La6GeN4 [Cmcm]; r²SCAN; number of 4p electrons per germanium atom in filled states: 2.9; EF-referenced center of mass of the occupied Ge 4p partial DOS: -1.55 eV; number of 2p electrons per nitrogen atom in filled states: 4.0; EF-referenced center of mass of the occupied N 2p partial DOS: -2.70 eV
WMn2Ca3O9 [P2_1/c]; r2SCAN+U; number of 3d electrons per manganese atom in filled states: 4.9; occupied Mn 3d band centre relative to the VBM: -4.03 eV; number of 5d electrons per tungsten atom in filled states: 3.0; occupied W 5d band centre relative to the VBM: -5.93 eV; number of 2p electrons per oxygen atom in filled states: 5.1; occupied O 2p band centre relative to the VBM: -3.71 eV
Pu2CeO6 [P-3m1]; r2SCAN+U; number of 5d electrons per cerium atom in filled states: 1.4; occupied Ce 5d band centre relative to the VBM: -3.43 eV; number of 4f electrons per cerium atom in filled states: 0.8; occupied Ce 4f band centre relative to the VBM: -1.84 eV; number of 6d electrons per plutonium atom in filled states: 1.3; occupied Pu 6d band centre relative to the VBM: -3.52 eV
BaVOF4 [Pca21]; r2SCAN+U; number of 2p electrons per fluorine atom in filled states: 5.7; occupied F 2p band centre relative to the VBM: -3.96 eV
Chevrel phase Mo6YbSe8; r²SCAN; number of 5d electrons per ytterbium atom in filled states: 1.6; number of 4f electrons per ytterbium atom in filled states: 13.6; EF-referenced center of mass of the occupied Yb 4f partial DOS: -0.63 eV; number of 4d electrons per molybdenum atom in filled states: 5.2; EF-referenced center of mass of the occupied Mo 4d partial DOS: -2.46 eV; number of 4p electrons per selenium atom in filled states: 4.4
GaY3C3 [Pmma]; r²SCAN; number of 4d electrons per yttrium atom in filled states: 1.9; EF-referenced center of mass of the occupied Y 4d partial DOS: -2.93 eV; number of 4s electrons per gallium atom in filled states: 1.1; EF-referenced center of mass of the occupied Ga 4s partial DOS: -6.24 eV; number of 4p electrons per gallium atom in filled states: 2.2; EF-referenced center of mass of the occupied Ga 4p partial DOS: -2.37 eV
MgPdCm2O6 [P2_1/c]; r²SCAN; number of 4d electrons per palladium atom in filled states: 7.9; occupied Pd 4d band centre relative to the VBM: -3.97 eV; occupation number n_6d per Cm atom: 1.2; centre of the filled Cm 6d band with respect to the valence band maximum: -3.23 eV; occupation number n_5f per Cm atom: 7.1; centre of the filled Cm 5f band with respect to the valence band maximum: -0.83 eV
GaCoTb [Pnma]; r²SCAN; number of 4p electrons per gallium atom in filled states: 2.3; EF-referenced center of mass of the occupied Ga 4p partial DOS: -2.53 eV
RuBaCl6 [C2/c]; r2SCAN+rVV10; number of 5p electrons per barium atom in filled states: 6.0; occupied Ba 5p band centre relative to the VBM: -11.69 eV; number of 4d electrons per ruthenium atom in filled states: 6.3; occupied Ru 4d band centre relative to the VBM: -3.34 eV; number of 3p electrons per chlorine atom in filled states: 5.4; occupied Cl 3p band centre relative to the VBM: -2.70 eV
BaCu2Zn5 [Immm]; r²SCAN; number of 5p electrons per barium atom in filled states: 6.0; EF-referenced center of mass of the occupied Ba 5p partial DOS: -13.42 eV; number of 3d electrons per copper atom in filled states: 9.8; EF-referenced center of mass of the occupied Cu 3d partial DOS: -3.29 eV; number of 3d electrons per zinc atom in filled states: 10; EF-referenced center of mass of the occupied Zn 3d partial DOS: -7.34 eV
PtRh3Ba2Sb4 [P-4m2]; r²SCAN; number of 5p electrons per barium atom in filled states: 6.0; EF-referenced center of mass of the occupied Ba 5p partial DOS: -13.32 eV; number of 4d electrons per rhodium atom in filled states: 8.6; EF-referenced center of mass of the occupied Rh 4d partial DOS: -2.27 eV; number of 5d electrons per platinum atom in filled states: 9.2; EF-referenced center of mass of the occupied Pt 5d partial DOS: -3.38 eV
In3SiF7 [Cm]; r2SCAN+rVV10; number of 5s electrons per indium atom in filled states: 1.7; occupied In 5s band centre relative to the VBM: -1.94 eV; number of 5p electrons per indium atom in filled states: 0.6; occupied In 5p band centre relative to the VBM: -3.86 eV; number of 3p electrons per silicon atom in filled states: 0.7; occupied Si 3p band centre relative to the VBM: -7.58 eV
Bi2SnAu4Sb [I4/mmm]; r2SCAN+rVV10; number of 5d electrons per gold atom in filled states: 9.6; EF-referenced center of mass of the occupied Au 5d partial DOS: -4.80 eV; number of 5s electrons per tin atom in filled states: 1.8; EF-referenced center of mass of the occupied Sn 5s partial DOS: -7.03 eV; number of 5p electrons per tin atom in filled states: 2.5; EF-referenced center of mass of the occupied Sn 5p partial DOS: -3.45 eV
V3CrFe2 [Cmmm]; r²SCAN; number of 3d electrons per vanadium atom in filled states: 3.9; EF-referenced center of mass of the occupied V 3d partial DOS: -2.19 eV; number of 3d electrons per chromium atom in filled states: 5.2; EF-referenced center of mass of the occupied Cr 3d partial DOS: -2.06 eV; number of 3d electrons per iron atom in filled states: 6.7; EF-referenced center of mass of the occupied Fe 3d partial DOS: -3.06 eV
Hf4W2C3P3 [C2/c]; r²SCAN; number of 5d electrons per hafnium atom in filled states: 3.0; number of 5d electrons per tungsten atom in filled states: 4.8; EF-referenced center of mass of the occupied W 5d partial DOS: -3.92 eV; number of 2p electrons per carbon atom in filled states: 3.3; EF-referenced center of mass of the occupied C 2p partial DOS: -4.63 eV; number of 3p electrons per phosphorus atom in filled states: 3.7
Ni2NbTeSe2 [P2_1/m]; r2SCAN+rVV10; number of 3d electrons per nickel atom in filled states: 8.8; EF-referenced center of mass of the occupied Ni 3d partial DOS: -1.94 eV; number of 4d electrons per niobium atom in filled states: 4.3; EF-referenced center of mass of the occupied Nb 4d partial DOS: -3.04 eV; number of 5s electrons per tellurium atom in filled states: 1.8; EF-referenced center of mass of the occupied Te 5s partial DOS: -11.64 eV